Computed values

We ran r²SCAN+U on CrSnF4 (space group I41md) and found that its nearest-neighbour Cr–F distance is 2.00 Å and its nearest-neighbour Sn–F distance is 2.24 Å.

We ran r2SCAN meta-GGA on LaNiAlN (space group P4/nmm) and found that its nearest-neighbour Al–N distance is 1.89 Å, its nearest-neighbour Ni–Al distance is 2.36 Å and its nearest-neighbour La–N distance is 2.46 Å.

We ran r2SCAN meta-GGA on RhPdGe2 (space group Pmc21) and found that its nearest-neighbour Rh–Ge distance is 2.45 Å and its nearest-neighbour Pd–Ge distance is 2.49 Å.

We ran r2SCAN meta-GGA on Gd₂Fe₂I (space group P6₃/mmc) and found that its NN Fe–Fe separation is 2.36 Å, its nearest-neighbour Gd–Fe distance is 2.92 Å and its nearest-neighbour Gd–I distance is 3.42 Å.

When C₄H₇N₉ (space group P2₁/c) is calculated with r²SCAN+rVV10, the nearest-neighbour H–N distance is 1.03 Å, the nearest-neighbour C–H distance is 1.09 Å, the NN N–N separation is 1.31 Å and the nearest-neighbour C–N distance is 1.33 Å.

We ran r2SCAN meta-GGA on Ra2Mn3Bi2O2 (space group I4/mmm) and found that its nearest-neighbour Mn–O distance is 2.22 Å, its nearest-neighbour Mn–Bi distance is 2.82 Å and its nearest-neighbour Ra–O distance is 2.85 Å.

When Fr₂VBr₆ (space group I4/mmm) is calculated with r²SCAN+U+rVV10, the nearest-neighbour V–Br distance is 2.49 Å and the nearest-neighbour Fr–Br distance is 3.77 Å.

When SrY2Zn3 (space group P4/mmm) is calculated with r2SCAN meta-GGA, the nearest-neighbour Y–Zn distance is 3.03 Å and the nearest-neighbour Sr–Zn distance is 3.38 Å.